Simulation summary

We ran r2SCAN+rVV10 and r2SCAN on the rubidium dysprosium sulfide RbDyS2 (R-3m) and found that its average ħω_LO is 35 meV.
We ran DFT (r2SCAN) on Cu2MgSiSeS3 (Cm) and found that its average ħω_LO is 44 meV.
When Rb2Te2 (P-62m) is calculated with r2SCAN+rVV10 and r2SCAN, the average ħω_LO is 12 meV.
We ran DFT (r2SCAN) on the cesium bismuth niobium oxide CsBiNb2O7 (Pmc21) and found that its average ħω_LO is 61 meV.
We ran DFT (r2SCAN) on the strontium niobium tungsten nitride Sr2NbWN5 (Cmc21) and found that its average ħω_LO is 52 meV.
We ran DFT (r2SCAN) on Ca2La2MgTi3O12 (P1) and found that its average ħω_LO is 75 meV.
When ordered Sn0.75Ge0.25Se (Pm) is calculated with r2SCAN+rVV10 and r2SCAN, the average ħω_LO is 22 meV.
When Sr4BiPO (I4mm) is calculated with r2SCAN+rVV10 and r2SCAN, the average ħω_LO is 25 meV.
When BaLaZnNbO6 (P1) is calculated with DFT (r2SCAN), the average ħω_LO is 65 meV.
When Bi2W2O9 (Pbcn) is calculated with DFT (r2SCAN), the average ħω_LO is 56 meV.
We ran DFT (r2SCAN) on the strontium aluminum nitride Sr3Al3N5 (P-1) and found that its average ħω_LO is 53 meV.